With PBEsol, we obtain for CoRhV₂ [P4/mmm, No. 123] a unit cell volume of 48.98 Å³ and a number of atoms in the cell of 4.
With r2SCAN+rVV10, we obtain for MoSnTe₄ [P2/m, No. 10] a unit cell volume of 174.1 Å³, a number of atoms in the cell of 6 and a volume per atom of 29.02 Å³.